Calculated properties

Q: What does r²SCAN+U+rVV10 give for BrCl2ITi2 (Pmn21, No. 31)?
A: The closest Ti–Cl contact distance is 2.56 Å, the closest Ti–Br contact distance is 2.71 Å and the closest Ti–I contact distance is 2.89 Å.

Task: estimate the PET-OMat-S+D3(BJ) (machine-learned potential) result for NaNbO3 (Pm-3m, No. 221) (remark: without LO-TO splitting).
Answer: highest Γ-point phonon frequency 528 cm⁻¹

Q: What does HSE06 give for CGaNSi (P3m1, No. 156)?
A: The calculated bandgap energy is 4.10 eV.

Q: What does r²SCAN shifted to the HSE06 gap give for Am3O6Ta (P21/c, No. 14)?
A: The calculated onset energy in excess of the band gap Eg is 0.05 eV, the direct-transition absorption onset at α = 10 × 10⁴ cm⁻¹ is 0.98 eV, the optical absorption coefficient for vertical transitions at a wavelength of 589 nm is 7.5 per μm and the maximum theoretical PV efficiency for a 0.5-micrometer-thick absorber (direct absorption only) is 28.7 %.

Task: estimate the GGA-PBEsol result for ClO2Rb (Cmcm, No. 63) ((001) plane strained biaxially by -0.5%).
Answer: calculated lowest direct band-gap energy E_dir 2.861 eV

Q: What does r²SCAN+rVV10 give for hexagonal LiPd(0001) grown on rhombohedral GaF3(0001)?
A: The shortest distance across the interface is 1.88 Å.

Task: estimate the r²SCAN result for the (10-14) surface plane of As3NaSn4 (R-3m, No. 166).
Answer: E_surf 0.33 J m-2

Q: What does r²SCAN+U give for CoAl4B2O10 (P21/c)?
A: The E_hull is 14 meV per atom and the density is 4.08 g/cm³.

Task: estimate the r²SCAN+rVV10 result for a Pb(001) coating on tetragonal zirconia-structured HfO2(101).
Answer: interfacial spacing d 2.56 Å

Task: estimate the r²SCAN+rVV10 result for the (0001) surface plane of BaCuSrZn (R3m, No. 160) (Ba-terminated, with CuZn beneath).
Answer: E_vac − EF 2.66 eV

Task: estimate the Meep, on r²SCAN result for Ca2In3Pd4 (C2/m, No. 12).
Answer: wire-grid polarisation extinction ratio for 365 nm light 17.6 dB and wire-grid polarizer transmittance at 365 nm 62 %

Q: What does r²SCAN+U+rVV10 give for Br8Mg3Mn (R-3m, No. 166)?
A: The stiffness matrix element C11 is 62.9 GPa, the stiffness matrix element C12 is 17.7 GPa, the stiffness matrix element C13 is 7.7 GPa, the stiffness matrix element C33 is 24.8 GPa, the stiffness matrix element C44 is 5.7 GPa and the stiffness matrix element C14 is 1.6 GPa.

Q: What does r²SCAN+U give for CeCrO6Pb2 (P21/c, No. 14)?
A: The mean Bader atomic volume of lead is 20.6 Å3, the mean Bader atomic volume of cerium is 15.1 Å3, the mean Bader atomic volume of chromium is 6.9 Å3 and the mean Bader atomic volume of oxygen is 12.8 Å3.

Task: estimate the r²SCAN result for F5KRb4 (I4/m, No. 87).
Answer: E_hull 5 meV per atom, crystal binding energy relative to isolated atoms 3.70 eV per atom and density 3.65 g/cm³

Task: estimate the r²SCAN result for SrOsF6 (R-3m).
Answer: atomic volume 13.4 Å³ per atom

Task: estimate the HSE06 + SOC result for holes in Ca4Sb2Te (I-42d).
Answer: thermopower at 900 K for a doping level of 1e+18 cm⁻³ 559 μV K⁻¹, thermopower at 900 K for a doping level of 1e+19 cm⁻³ 363 μV K⁻¹, thermopower at 900 K for a doping level of 1e+20 cm⁻³ 187 μV K⁻¹ and thermopower at 900 K for a doping level of 1e+21 cm⁻³ 57 μV K⁻¹

Q: What does r²SCAN give for Ba2CuIrO6 (I4/m, No. 87)?
A: The site magnetic moment (max.) is 1.09 μ_B, the Js is 0.00 T and the ferromagnetic stabilization energy relative to the lowest competing magnetic order is -17 meV per magnetic atom.

Task: estimate the r²SCAN result for Ga4MnNiSc2 (Amm2, No. 38).
Answer: largest magnetic moment from the spin density integrated over an atomic sphere 3.38 μ_B

Q: What does r²SCAN + SOC give for electrons in Ca2SnS4 (Pnma)?
A: The thermopower at 300 K for a doping level of 1e+18 cm⁻³ is -597 μV K⁻¹, the thermopower at 300 K for a doping level of 1e+19 cm⁻³ is -399 μV K⁻¹, the thermopower at 300 K for a doping level of 1e+20 cm⁻³ is -202 μV K⁻¹ and the thermopower at 300 K for a doping level of 1e+21 cm⁻³ is -48 μV K⁻¹.

Task: estimate the r²SCAN+rVV10 result for B2 PrMg(110) grown on γ-Sr2GeSe4(100) (remark: this method failed a lab check: work of separation).
Answer: ideal work of separation 1.74 J m-2

Task: estimate the r²SCAN result for BeCd3S4 (P-43m, No. 215).
Answer: powder d_eff 8.92 pm/V, maximum second-order NLO coefficient d for co-polarized fundamental and SH waves 12.2 pm/V, n 2.329 and nonlinear optical Miller delta δM 0.103 pm/V

Task: estimate the HSE06+BSE result for BaCO3 (R3m, No. 160) ((0001) plane strained biaxially by +0.5%).
Answer: binding energy Eb of the lowest-energy direct exciton 2.139 eV and index of refraction at 589 nm (excitons included) 1.784
Experimentally, unstrained BaCO3 (Pnma) has a refractive index of 1.6 (pigment).

Q: What does r²SCAN+rVV10 give for AgGeLaTe3 (P21/m, No. 11)?
A: The principal component of the electric field gradient at the germanium site is -5.59 ×10²¹ V/m², the η of the EFG at Ge is 0.27, the Ge quadrupolar coupling constant CQ (absolute value) is 26.5 MHz and the maximum germanium nuclear quadrupole resonance (NQR) frequency is 4.39 MHz.

Task: estimate the r²SCAN+rVV10 result for As2GeK2 (Ibam, No. 72).
Answer: average phonon frequency of the K atoms 104 cm⁻¹, average phonon frequency of the Ge atoms 186 cm⁻¹ and average phonon frequency of the As atoms 135 cm⁻¹